Calculated properties

Hf2 Se6 Ta1 (R-3, no. 148) / rVV10 / conventional cell volume (hexagonal axes): 663.8 Å³ / number of formula units Z: 3 / volume per atom: 24.59 Å³
As1 In4 P3 (Cm, no. 8) / SevenNet-0 (machine-learned potential) / cell volume V: 432.4 Å³ / number of formula units Z: 2